First-principles data

Within r2SCAN meta-GGA, Nb5MoCo4 in P4/mmm ((001) biaxial strain, ε = -0.5%) is found to have a length of lattice vector a of 3.180 angstrom, a c-axis lattice parameter of 14.30 angstrom, a mass per unit volume of 9.138 g/cc, a mean distance to the closest neighbouring atom of 2.653 angstrom, a minimum distance from Nb to its nearest neighbors of 2.621 angstrom and a first-shell Nb bond distance (max.) of 3.180 angstrom.